Simulation summary

| formula | space group | functional | remark | top optical phonon [cm-1] |
|---|---|---|---|---|
| CuZnPdF6 | P-31c | r2SCAN meta-GGA | without LO-TO splitting | 468 |
| Ti2N | P-3m1 | MACE-MPA-0 (machine-learned potential) | without LO-TO splitting | 496 |
| Mg2Al3InO8 | Cm | HSE06 hybrid DFT | without LO-TO splitting | 792 |
| Zn2WO4 | C2/c | r2SCAN+U | without LO-TO splitting | 877 |